DFT results

formula  space group  method  300 K volume [Å³ per atom]  ρ(300 K) [g cm⁻³]  B_static [GPa]  bulk modulus at 0 K [GPa]
ordered Mg0.75Hg0.25Te  P-43m  r²SCAN+rVV10  33.88  4.80  40  39